Calculated properties

optB88-vdW+U predicts that tetragonal titanium molybdenum iridium oxide TiMoIrO9 (No. 99) (remark: another spin order may be lower) has a magnetic moment of 0.89 μB/formula unit.
r2SCAN+U predicts that orthorhombic cesium vanadium fluoride Cs2VF6 (No. 71) has a total spin moment per formula unit of 1.00 μB.
r²SCAN predicts that orthorhombic intermetallic MoRh2Cu (No. 63) has a total magnetic moment of 0.00 μB per formula unit.
r2SCAN+rVV10 predicts that tetragonal Sr(OH)F (No. 129) has a total spin moment of 0.00 μB per formula unit.